Calculated properties

Co3Pt2Cu3 (P4mm, no. 99), double counting: fixed, bands: r2scan, kelvin: 600 by r2SCAN+DMFT at 600 K with a fixed double counting → share of the density of states projected onto magnetic ions at the poorer gap edge in dynamical mean-field theory (0 if there is no gap or a wide band sets it) 0.00 %, electronic heat capacity coefficient by DMFT 75.2 mJ/(mol K²)